DFT results

According to revPBE+D3, orthorhombic As$_2$O$_5$ has a volume of the conventional unit cell of 348.9 Å³ and a number of formula units Z of 4.
According to r²SCAN+rVV10, ordered ZnS$_{0.4}$Se$_{0.2}$Te$_{0.4}$ [No. 119] has a volume of the conventional unit cell (20 atoms) of 465.2 Å³ and a volume per atom of 23.26 Å³.
At the PET-OMat-S (machine-learned potential) level, CoNiAl$_2$ [No. 51] shows a volume of the conventional unit cell of 94.67 Å³ and a number of formula units Z of 2.
At the r2SCAN level, Gd3Ni6Ga2 [Im-3m] shows a volume of the conventional unit cell (44 atoms) of 700.9 Å³.
At the r2SCAN level, ordered InGaS$_{2.5}$Se$_{0.5}$ [No. 5] shows a volume of the conventional unit cell (20 atoms) of 415.8 Å³.
According to PET-OMat-S+D3(BJ) (machine-learned potential), TiZr2O6 [Immm] has a volume of the conventional unit cell of 187.6 Å³, a number of formula units Z of 2 and a volume per atom of 10.42 Å³.
According to PET-OMat-S (machine-learned potential), Ca$_4$Pt [No. 221] has a volume of the conventional unit cell (5 atoms) of 182.0 Å³.
According to PET-OMat-S (machine-learned potential), LuTaSe$_4$ [No. 15] has a volume of the conventional unit cell (24 atoms) of 588.3 Å³.
At the MACE-MPA-0 (machine-learned potential) level, SnPb$_3$Ge$_4$ [No. 215] shows a volume of the conventional unit cell (Z = 1) of 250.2 Å³ and a volume per atom of 31.27 Å³.
At the PET-OMAD-S (machine-learned potential) level, Hf$_2$Mo$_3$Pt [No. 166] shows a volume of the conventional unit cell (hexagonal axes, Z = 3) of 310.6 Å³ and a volume per atom of 17.26 Å³.
At the r²SCAN+U level, YbCoGaO$_4$ [No. 160] shows a volume of the conventional unit cell (hexagonal axes) of 252.8 Å³ and a number of formula units Z of 3.
According to EAM (force field), Pt has a volume of the conventional unit cell of 60.24 Å³ and a number of atoms in the cell of 4.